Task: estimate the r2SCAN with spin–orbit coupling result for p-type transport in RbAuS2O8 (P-1, no. 2).
Answer: maximum power factor divided by relaxation time at 300 K 8.8 ×10¹⁰ W/(m K² s), maximum power factor divided by relaxation time at 600 K 14 ×10¹⁰ W/(m K² s) and maximum power factor divided by relaxation time at 900 K 15 ×10¹⁰ W/(m K² s)

Task: estimate the r2SCAN+rVV10 result for BaSiP2 (C2/c) (at 300 K).
Answer: median heat-carrier MFP 8.0 nm, median group velocity of heat-carrying phonons 2.2 km/s and median lifetime of the phonons responsible for heat conduction 5.2 ps

Q: What does r2SCAN meta-GGA give for melt-quenched amorphous MoBP (atomic ratio Mo:B:P = 54:40:6) (remark: a learned potential made the glass; this method failed its lab check)?
A: The total thermal conductivity at 300 K is 5.38 W/(m K), the electronic part of the thermal conductivity (κ_el) at 300 K is 4.71 W/(m K) and the lattice component of the thermal conductivity at 300 K is 0.67 W/(m K).

Task: estimate the r2SCAN+rVV10 result for LiCsSeCl6 (P312, no. 149).
Answer: E above hull 76 meV atom⁻¹, E_coh per atom 2.71 eV per atom and calculated density 2.60 g/cm3

Q: What does r2SCAN+rVV10 give for C12H14Cl2N2OSZn (P-1, no. 2)?
A: The chlorine 3p occupation number per atom is 5.7 and the normalized first moment of the occupied Cl 3p projected density of states about the VBM is -0.94 eV.

Q: What does r2SCAN+U+rVV10 give for Au2NiF8 (C2, no. 5)?
A: The average electron effective mass is 2.40 m_0.

Q: What does r2SCAN meta-GGA give for PtCr2VN (P4/mmm, no. 123)?
A: The Im ε_inter at ħω = 3 eV is 16 and the Im ε_inter at ħω = 5 eV is 8.7.

Q: What does Boltzmann equation in the hybrid HSE06 give for NbLi3S4 (P-43m, no. 215) (temperature: 300)?
A: The average lattice thermal conductivity at 300 K from the Boltzmann transport equation (HSE06) is 2.15 W/(m K), the lattice thermal conductivity along the least conductive direction at 300 K (BTE, HSE06) is 2.15 W/(m K), the κ_L,max/κ_L,min at 300 K (HSE06, BTE) is 1.00, the HSE06-BTE average phonon linewidth normalized by frequency at 300 K is 6.71 % and the κ_C/(κ_P + κ_C) at 300 K (phonon BTE, HSE06) is 8.36 %.

Q: What does r2SCAN meta-GGA give for Mg14CuCaO16 (Pmmm, no. 47)?
A: The u_rms(Mg) along a at 298 K is 0.068 Å, the Mg rms displacement from equilibrium along b, ⟨u_b²⟩^(1/2), at 298 K is 0.064 Å, the u_rms of Mg along c at 298 K is 0.067 Å, the u_rms(O) along a at 298 K is 0.069 Å, the O rms displacement from equilibrium along b, ⟨u_b²⟩^(1/2), at 298 K is 0.064 Å and the u_rms of O along c at 298 K is 0.069 Å.

Q: What does r2SCAN+U give for FeSrKF6 (P312, no. 149)?
A: The magnetization M is 0.00 μB/atom.

Q: What does r2SCAN meta-GGA give for Ti5Cr (Cmmm)?
A: The near-Fermi-level density of states (DOS, window half-width ≈ 0.2 eV) is 1.123 states/eV per atom.

Q: What does r2SCAN meta-GGA give for V2Co3B2 (Cmmm)?
A: The Im ε_inter at ħω = 0.5 eV is 85, the Im ε_inter at ħω = 0.75 eV is 52, the Im ε_inter at ħω = 1 eV is 39, the Im ε_inter at ħω = 1.25 eV is 31, the Im ε_inter at ħω = 1.5 eV is 32 and the Im ε_inter at ħω = 2 eV is 29.

Q: What does r2SCAN+rVV10 give for ZnBa2SbN (P21/m, no. 11) (at T = 300 K)?
A: The wavenumber below which modes carry 50% of the heat in a polycrystal with 100 nm grains is 51 cm⁻¹ and the wavenumber below which modes carry 90% of the heat in a polycrystal with 100 nm grains is 111 cm⁻¹.

Q: What does r2SCAN meta-GGA give for Hf2Zn3Ga (Pmm2)?
A: The Fermi-level density of states is 0.39 per eV per atom.

Q: What does HSE06 hybrid DFT give for a chromium-on-tin substitution in SnMgAsP (I212121, no. 24)?
A: The transition level ε(0/−) measured from the VBM is 0.90 eV, the transition level ε(0/−) measured down from the CBM is 0.82 eV, the transition level ε(−/2−) measured from the VBM is 1.64 eV and the transition level ε(−/2−) measured down from the CBM is 0.07 eV.

Task: estimate the r2SCAN+U result for InFe2BiO6 (R3, no. 146).
Answer: rigidity modulus 69.2 GPa, Young's modulus E 181 GPa, Poisson's coefficient ν 0.31, calculated density 7.43 g/cm3, bulk modulus −V(∂P/∂V) 152 GPa and universal anisotropy factor A_U 0.26

Task: estimate the r2SCAN meta-GGA result for BaSrMg2Si2 (P4mm).
Answer: pressure shift rate of the highest-frequency vibrational mode 5.5 cm-1/GPa, Grüneisen parameter γ_i of the highest-wavenumber mode 0.75, minimum Grüneisen coefficient of vibrational modes with wavenumbers of at least 50 cm-1 0.75 and K 40 GPa

Task: estimate the WC result for PtFe7 (Cmmm, no. 65) ((010) plane strained biaxially by +2%).
Answer: near-Fermi-level density of states (DOS, window half-width ≈ 0.2 eV) 0.949 states/eV per atom, spin polarization ratio near the Fermi energy 0.46 % and largest on-site spin moment 2.715 μB

Task: estimate the r2SCAN meta-GGA result for Ga15Y8Sb (P3m1, no. 156).
Answer: ΔE_f -0.75 eV per atom

Q: What does r2SCAN+U+rVV10 give for CaMn2Cl6 (C2/m)?
A: The volume is 24.2 Å³/atom.

Task: estimate the HSE06 hybrid DFT result for MoCdLiF6 (P-31c, no. 163).
Answer: max. abs. magnetic moment per Mo atom (within atomic spheres) 1.76 μB

Task: estimate the r2SCAN meta-GGA result for NH4AlGeO4 (I-4, no. 82).
Answer: volume 10.5 Å³/atom

Task: estimate the r2SCAN meta-GGA result for Ir2YSi2 (P4/nmm, no. 129).
Answer: shortest Ir–Si distance 2.36 Å and shortest Y–Ir distance 3.12 Å

Q: What does r2SCAN meta-GGA give for a (100)-oriented surface of ReBa2NaO6 (Fm-3m, no. 225) (terminated by a half layer of Ba, with O beneath)?
A: The surface energy σ is 0.94 J/m^2.

Q: What does r2SCAN+rVV10 shifted to the HSE06 gap give for C3H8ON2 (Fdd2, no. 43)?
A: The n_∞ is 1.55, the clamped-ion dielectric permittivity ε(∞) is 2.41, the n(589 nm) is 1.57, the birefringence Δn at long wavelengths is 0.089, the birefringence Δn at 589 nm is 0.092 and the Abbe number (ν_d) is 54.

Q: What does r2SCAN+rVV10 give for a cubic CaS(100)/rock-salt LiF(100) junction?
A: The ideal work of separation (W_sep) is 0.378 J/m^2, the shortest interatomic distance across the interface is 2.58 Å and the interface dipole potential is 1.17 eV.

Q: What does r2SCAN meta-GGA give for LaCu2Al4Si (Pmm2)?
A: The volume-normalised absorption cross-section of a small spherical particle in water over 400–700 nm is 11 μm²/μm³ and the volume-normalised absorption cross-section of a small spherical particle in water over 700–1350 nm is 4.7 μm²/μm³.

Q: What does r2SCAN meta-GGA give for HoMn12 (I-4m2)?
A: The bulk elastic modulus is 68 GPa.

Task: estimate the r2SCAN meta-GGA result for In3Mo4Zr2C3 (C2/c, no. 15).
Answer: volume 15.6 Å³/atom

Task: estimate the r2SCAN with HSE06's shift result for amorphous Ge23Sb22Sn8Se47 (remark: a learned potential made the glass; this method failed a lab check: Tauc gap, between like materials).
Answer: calculated E_Tauc 0.842 eV

Task: estimate the r2SCAN meta-GGA result for BaScNi4P4 (P4/mmm).
Answer: ΔE_f -0.94 eV per atom

Task: estimate the r2SCAN meta-GGA result for BeAs2 (P21/c, no. 14) (at T = 300 K).
Answer: 50% quantile of the κ_L-weighted phonon frequency distribution 58 cm⁻¹ and 90% quantile of the κ_L-weighted phonon frequency distribution 121 cm⁻¹